crystal & symmetry & system & theory & remark & result \\
\hline
Y$_4$SiI$_5$ & C2/m & - & r2SCAN+rVV10 & - & Bader partial charge averaged over Y sites 1.62 e; Bader partial charge averaged over Si sites -2.55 e; Bader partial charge averaged over I sites -0.79 e \\
VInO3 & C2/c & random alloy & r2SCAN+U & - & average magnitude of the local V spin moment (atomic spheres) 1.52 Bohr magnetons \\
Ba2RhGa2 & C2/m & - & r²SCAN & - & 5d-projected local density of states at the Fermi level per eV per barium atom 0.52; 4d-projected local density of states at the Fermi level per eV per rhodium atom 0.47; 4s-projected local density of states at the Fermi level per eV per gallium atom 0.038; 4p-projected local density of states at the Fermi level per eV per gallium atom 0.64 \\
germanium diiodide & R-3m & 2D form, 3 layers & DFT-LDA & - & CBM depth below vacuum 4.1 eV \\
ZnCo$_3$S$_4$ & P-4m2 & - & r²SCAN & - & modulus of elasticity in shear 36 GPa; Young's modulus (Y) 92 GPa \\
hexagonal niobium disilicide & - & - & r²SCAN & - & phonon energy ħω below which 50% of the resistivity ρ(77 K) arises 23 meV \\
Rb$_2$KHoF$_6$ & P2$_1$/c & - & HSE & 4f levels left out & calculated E$_{gap}$ 8.6 eV \\
BaLu2Se4 & Pnma & - & r²SCAN & - & modulus of elasticity in shear 33 GPa; Young's modulus (Y) 83 GPa \\
Sc2Pd4GeSi & Amm2 & - & r²SCAN & - & formation energy from the elements -0.9 eV/atom \\
orthorhombic Ca2Si & Pnma & (100) surface, ending in Ca over Ca and 2 Si & r²SCAN & - & change in distance of the outermost Ca atoms from the slab midplane on relaxation -0.36 Å \\
MgZr8 & Cmcm & (061) surface & r²SCAN & - & surface energy γ 1.6 J/m2 \\
Cs$_2$Hf$_2$O$_5$ & C2/m & - & r²SCAN & - & hole effective mass at 13° from the a* axis 2.5 m₀; effective mass of holes at 13° to the c-axis 3.5 m₀; b-axis hole mass m$_h$,b 16 m₀ \\
Fe$_4$Ni$_3$ & I4/mmm & -1.2% uniaxial strain along [001] & GGA-PBEsol & - & mean atomic volume 11 A^3/atom \\
AuSc$_4$N$_3$ & P6$_3$/mmc & - & r²SCAN & - & Au atomic magnetic moment μ(Au) 0.05 Bohr magnetons \\
ZnIn$_2$TeS$_3$ & P2/m & - & r2SCAN+rVV10 & - & EFG tensor eigenvalue V$_{zz}$ for Zn -2.98 ×10²¹ V/m²; Zn-site field-gradient asymmetry parameter 0.86; magnitude of e²qQ/h at the Zn site 8.79 MHz; highest NQR transition frequency for Zn 2.38 MHz; EFG tensor eigenvalue V$_{zz}$ for Te -18.7 ×10²¹ V/m²; Te-site field-gradient asymmetry parameter 0.34 \\
AgBSe2 & Pna21 & - & r²SCAN & - & electron effective mass along the c axis 0.14 m₀; m$_e$* along b 0.20 m₀; electron effective mass along a 0.20 m₀ \\